First-principles data

formula & functional & remark & pressure [GPa] \\
\hline
amorphous H8Si92 (ρ = 2.414 g/cm³) & r2SCAN+rVV10 & a learned potential made the glass & 4.2 \\
amorphous B45N45H10 at 3.070 g/cm³ & r2SCAN+rVV10 & a learned potential made the glass; the glass is under strong stress & 15.7 \\